Simulation summary

We ran r2SCAN on MgSc2ZrO6 [R3] and found that its cell volume V (hexagonal axes, 30 atoms) is 348.6 Å³.
When Li2Mg2GeO5 [P2_1] is calculated with PBEsol, the cell volume V is 222.6 Å³, the number of atoms in the cell is 20 and the volume per atom is 11.13 Å³.